Computed values

Q: What does DFT (r2SCAN) give for a random solid solution of Al0.733Rh0.267P (F-43m, #216)?
A: The volume is 20 Å^3/atom.

Q: What does PET-MAD-S 1.6 (machine-learned potential) give for Sr2Se3S3 (P1)?
A: The heat of formation is -1.2 eV atom⁻¹.